r2SCAN meta-GGA predicts that Zr2CSb [P6_3/mmc] has a N(EF) of 0.50 per eV per atom.

HSE06 hybrid DFT predicts that Mn2AlSi [I4mm] has an elastic modulus C13 of 120.1 GPa, an elastic modulus C33 of 401.6 GPa, an elastic modulus C44 of 92.34 GPa, a Poisson's ratio (Voigt–Reuss–Hill average) of 0.236, a longitudinal wave speed cL in a polycrystal of 8.031 km s⁻¹ and a vt (polycrystal) of 4.721 km s⁻¹.

r2SCAN+rVV10 predicts that K3InBi2 [Ibam] has an energy above hull (E_hull) of 8 meV per atom, an E_coh per atom of 2.23 eV/atom, a ρ of 4.40 g/cm³ and a spin-orbit-corrected formation energy per atom of -0.479 eV/atom.

r2SCAN meta-GGA predicts that LiNbTeO6 [R3] has a formation energy from the elements of -1.99 eV/atom.

r2SCAN+rVV10 gives C4H12N2O9SU [C2/m] an electric field gradient (EFG) Vzz at uranium nuclei of 101 ×10²¹ V/m², an EFG asymmetry (U) of 0.10, an electric field gradient (EFG) Vzz at sulfur nuclei of -3.64 ×10²¹ V/m², an EFG asymmetry (S) of 0.06, a size of the S NMR quadrupolar coupling CQ of 6.11 MHz and a maximum sulfur nuclear quadrupole resonance (NQR) frequency of 3.06 MHz.

Stillinger-Weber (force field) gives Cd4STe3 [Pmn2_1] a θD from elastic constants of 213.2 K.

r2SCAN+rVV10 predicts that LiAl5Sb4Te2 [C2] has a formation energy from the elements of -0.40 eV/atom.

DFT (PBEsol) gives PbSn3Te2Se2 [Cmmm] a GH of 28.70 GPa, an E_VRH of 72.31 GPa, a Γ-point frequency of the computational cell's topmost phonon branch of 133.8 cm^-1, a Poisson's ratio (Voigt–Reuss–Hill average) of 0.260, a longitudinal wave speed cL in a polycrystal of 3.582 km s⁻¹ and a vt (polycrystal) of 2.040 km s⁻¹.

r2SCAN meta-GGA predicts that SrFe2As2 [I4/mmm] has a Δa/a0 in percent at a ΔV/V0 of 1% of 0.27 and an axial strain εc (%) at a volume strain of 1% of 0.46.

r2SCAN+U predicts that Fe2Ti2O7 [P-1] (temperature: 300) has a four-phonon contribution to the total scattering rate of heat-carrying phonons at room temperature (BTE, r2SCAN+U) of 5.0 % and a mean free path at which the normalized cumulative κph reaches 0.5 at room temperature in r²SCAN+U BTE calculations of 38.3 nm.

r2SCAN+rVV10 predicts that Rb2BiNpSe4 [P2/m] has a net magnetization of 0.00 Bohr magnetons per atom.

r2SCAN with HSE06 band edges gives Li_{Mg} in CsMgH3 [R-3m] (Wyckoff 6c, x = 0, y = 0, z = 0.38, at equilibrium with the competing phases the host would decompose into) a defect formation energy ΔHD,q (q = +1, EF = EV) of -0.64 eV, a defect formation energy ΔHD,q (q = 0, EF = EV) of 2.23 eV and a defect formation energy ΔHD,q (q = -1, EF = EV) of 3.40 eV.

r2SCAN meta-GGA gives Sr2Ca(BO3)2 [C2/m] (temp. 600 K) a phonon thermal conductivity of 1.7 W m⁻¹ K⁻¹, an isotope-pure lattice thermal conductivity (LTC) of 1.7 W m⁻¹ K⁻¹, a lattice thermal conductivity at a crystallite size of 100 nm of 1.5 W m⁻¹ K⁻¹, a lattice thermal diffusivity of 0.59 mm²/s, an isochoric heat capacity per unit volume of 2.88 MJ/(m³ K) and an anharmonic phonon line width in % of frequency (heat-capacity-weighted average) of 6.9.

r2SCAN meta-GGA predicts that Ta3Rh4Cu [Pmma] has a Fermi-level density of states g(EF) in the presence of SOC of 0.59 per eV per atom and an atomization energy per atom with SOC of 6.39 eV/atom.

LAK gives Hf2NbSe3Te3 [P3m1] ((0001) plane strained biaxially by +1%) a calculated energy gap of 0.00 eV.

r2SCAN meta-GGA predicts that Mn3SO8 [P2] (remark: not the ground state) has an average distance from the S site to its 6 nearest neighbors of 1.680 Å.

r2SCAN+rVV10 shifted to the HSE06 gap predicts that Na2CaCeBr8 [P2/m] has a refractive index at 589 nm at 36° to the c axis of 2.12, a refractive index along the b axis at 589 nm of 2.25 and a n(589 nm) at 33° from the a axis of 2.45.

r2SCAN+U+rVV10 gives Rb2MnFeCl6 [Immm] an energy above hull (E_hull) of 4 meV per atom and a ρ of 3.32 g/cm³.

r2SCAN with HSE06 band edges gives Hf on Cu's site in Cu2HfTe3 [C2/m] (site 4i at 0.05 0 0.15, in the growth that favours it most) (remark: further charges may be stable) a ΔHf (EF = E_VBM + Eg/2) of 2.61 eV.

r2SCAN meta-GGA predicts that GdGaGe2O7 [P21/c] (at 600 K) has a lattice thermal conductivity along the a axis within a single 100 nm grain of 1.9 W m⁻¹ K⁻¹, an intragrain lattice thermal conductivity along b for a grain size of 100 nm of 2.4 W m⁻¹ K⁻¹ and a κL along c in a single 100 nm grain of 2.0 W m⁻¹ K⁻¹.

r2SCAN meta-GGA predicts that Sr2AuAl3 [Fmmm] has a Drude plasma frequency of 3.68 eV, a √⟨v_F²⟩ of 5.14 ×10⁵ m/s, a ρ0λ product of 20.6 ×10⁻¹⁶ Ω m², a smallest principal plasma frequency of 2.90 eV, a largest principal plasma frequency of 4.12 eV and a best-axis ρλ of 17.8 ×10⁻¹⁶ Ω m².

HSE06 hybrid DFT predicts that Cs2BeVS4 [Fddd] has a calculated minimum direct band gap of 1.83 eV.

Boltzmann equation in the hybrid HSE06 predicts that K2HfO3 [P6_3/mcm] has an off-diagonal share of the lattice thermal conductivity at room temperature in an HSE06 BTE calculation of 6.45 %, a max-to-min anisotropy ratio of the phonon thermal conductivity at room temperature from HSE06 BTE calculations of 1.93, a phonon thermal conductivity κph in the direction where it is lowest, from the Boltzmann equation with HSE06 at room temperature of 3.27 W m⁻¹ K⁻¹, a HSE06 average phonon linewidth-to-frequency ratio at room temperature of 2.3 % and an orientation-averaged phonon thermal conductivity at room temperature calculated with the HSE06 hybrid functional of 5.29 W m⁻¹ K⁻¹.

HSE06 hybrid DFT predicts that Tl3PbCu2F9 [C2/m] has a calculated minimum direct band gap of 3.80 eV and a calculated band-gap energy (incl. SOC) of 3.72 eV.

r2SCAN+rVV10 predicts that Ta2Te2Se [C2/m] has a color coordinate L* of 68, a redness (a*) of -2, a color parameter b* of 0.00 and a CIE 1976 a,b chroma of 2.

Boltzmann equation in r2SCAN, with K's mass set to 133 gives KDyTe2 [R-3m] (temperature: 300, grain: 20, mass of: K, mass: 133.0) a share of κ_lat due to interband phonon tunnelling at room temperature (r2SCAN, Boltzmann equation, mass substitution on one element) of 3.32 %, a 4-phonon to total scattering rate ratio τ_4ph⁻¹/τ_tot⁻¹ for heat-carrying modes with one element's mass rescaled (phonon BTE, r2SCAN, 300 K) of 12.2 %, a phonon mean free path at 50% cumulative lattice thermal conductivity at room temperature (BTE, r2SCAN, one element's mass changed) of 14.3 nm, a lattice thermal conductivity along the a axis at room temperature from the Boltzmann transport equation in r2SCAN with the atomic mass of one element changed of 2.29 W m⁻¹ K⁻¹, a phonon thermal conductivity along the b axis at room temperature from r²SCAN Boltzmann transport calculations with the mass of one atomic species modified of 2.29 W m⁻¹ K⁻¹ and a phonon thermal conductivity in the c direction at room temperature from the BTE with r2SCAN force constants and one element assigned a different mass of 1.43 W m⁻¹ K⁻¹.

B3LYP gives Zn3SiGe2P6 [C2] a GH of 54.26 GPa, an E_VRH of 131.6 GPa, a Γ-point frequency of the computational cell's topmost phonon branch of 456.9 cm^-1, a mixing enthalpy with respect to P-4m2 ZnGeP2 and P-4m2 ZnSiP2 of -0.474 meV per atom, a Poisson's ratio (Voigt–Reuss–Hill average) of 0.212 and a longitudinal wave speed cL in a polycrystal of 6.297 km s⁻¹.

r2SCAN+rVV10 predicts that Cs3Na2LaCl9 [P-3m1] has a V/N of 31.6 A^3/atom.

r2SCAN meta-GGA gives KLiPdF6 [P312] an electric field gradient (EFG) Vzz at potassium nuclei of -2.52 ×10²¹ V/m², an EFG asymmetry (K) of 0.00, a size of the K NMR quadrupolar coupling CQ of 3.67 MHz, a maximum potassium nuclear quadrupole resonance (NQR) frequency of 1.84 MHz, an electric field gradient (EFG) Vzz at lithium nuclei of 0.007 ×10²¹ V/m² and an EFG asymmetry (Li) of 0.00.

r2SCAN meta-GGA gives Li2Au [Pnma] a Fermi-level density of states g(EF) in the presence of SOC of 0.29 per eV per atom.

r2SCAN meta-GGA gives Mg4NiPt3 [I4/mmm] an ε2^inter(0.5 eV) of 47, an ε2^inter(0.75 eV) of 30, an ε2^inter(1 eV) of 25, an ε2^inter(1.25 eV) of 22, an ε2^inter(1.5 eV) of 19 and an ε2^inter(2 eV) of 15.

r2SCAN meta-GGA gives a random alloy of Mg0.125Cu0.875WO4 [P2/c] (remark: The cell didn't keep the structure that is given, since it was strained by 7%, so its values are those of a distorted form) an average Mg–O bond length of 2.13 Å and an average Cu–O bond length of 2.11 Å.